ordered In0.25Ga0.75Sb (P-43m)
functional: r²SCAN+rVV10
mean on site force constant (In): 131 N/m
mean on site force constant (Ga): 121 N/m
mean on site force constant (Sb): 146 N/m

cubic Dy2O3, N incorporated on the O sublattice (N_{O})
functional: HSE
zero phonon line (electron capture at charge 0): 3.11 eV
relaxation energy (electron capture at charge 0): 1.08 eV
mean phonon energy (electron capture at charge 0): 48 meV
lower bound on the Huang Rhys factor (electron capture at charge 0): 22.7
classical barrier to nonradiative capture (electron capture at charge 0): 0.95 eV
emission peak if radiative (electron capture at charge 0): 2.02 eV

Ta3VMn4 (P4/mmm)
functional: r²SCAN
volume: 14.1 Å³/atom

Sr2PbO4 (Pbam), at 300 K
functional: r²SCAN
cubic forces at classical thermal displacements percent of harmonic: 18
four phonon percent of heat carrying phonons scattering: 5
tunnelling percent of conductivity: 4